DFT results

| crystal | space group | system | functional | remark | result |
|---|---|---|---|---|---|
| AlNb2V3 | R-3m | (11-20)-plane biaxial strain: +1.2% | r2SCAN meta-GGA | without LO-TO splitting | highest-frequency Γ mode without LO–TO splitting 438 cm-1 |
| K2Ca(SO4)2·H2O | P21/m | - | r2SCAN meta-GGA | - | ΔE(VB1–VB2) 0.00 eV |
| Ge2IrRhSr | I-4m2 | - | N12 | - | cell volume per atom 18 Å^3/atom |
| Ba3CaS4 | P4/mmm | - | r2SCAN meta-GGA | - | electronic band gap at the r2SCAN level without SOC 2.45 eV |